Calculated properties

Q: What does PET-OMat-S (machine-learned potential) give for trigonal WHfNbO₆ (tungsten hafnium niobium oxide) (space group P312, no. 149)?
A: The VRH shear modulus G is 81.25 GPa, the Hill-averaged Young's modulus is 212.3 GPa, the single-crystal elastic constant C11 is 343.3 GPa, the single-crystal elastic constant C12 is 171.6 GPa, the single-crystal elastic constant C13 is 130.7 GPa and the single-crystal elastic constant C33 is 191.3 GPa.

Task: estimate the DFT (r2SCAN) result for Ca2PdAlO6 (space group P21/c).
Answer: C11 276 GPa, C12 127 GPa, C13 131 GPa, C22 275 GPa, C23 126 GPa and C33 291 GPa